- LuNbC2 (R-3m, #166): PBEsol volume of the unit cell (hexagonal axes, Z = 3) 147.5 Å³, volume per atom 12.29 Å³
- double perovskite MgLa2TiO6: SevenNet-l3i5 (machine-learned potential) cell volume V 250.4 Å³, number of formula units Z 2
- RbLiS (P4/nmm, #129): r2SCAN unit cell volume (Z = 2) 141.5 Å³
- Rb2CeUS4 (P2/m, #10): r2SCAN+rVV10 unit cell volume 233.0 Å³, number of atoms in the cell 8
- ordered In0.25Al0.75P (Amm2, #38): r2SCAN unit-cell volume (16 atoms) 347.9 Å³
- Mn3ReO8 (P-3m1, #164): r2SCAN unit-cell volume (12 atoms) 124.2 Å³
- Sr3InO (Pm-3m, #221): HSE06 cell volume V (5 atoms) 141.9 Å³
- YScTe3 (P2/c, #13): r2SCAN+rVV10 volume of the unit cell 1285 Å³, number of formula units Z 8
- NbWTi2O8 (Cm, #8): r2SCAN cell volume V 298.1 Å³, number of atoms in the cell 24
- SbPS (P1, #1): PET-MAD-S 1.6+D3(BJ) (machine-learned potential) conventional cell volume 158.8 Å³, number of atoms in the cell 6
- Li3BiS3 (P-31m, #162): r2SCAN cell volume 281.7 Å³, number of atoms in the cell 14
- TiCo3B2 (P6/mmm, #191): r2SCAN unit-cell volume 57.50 Å³, number of formula units Z 1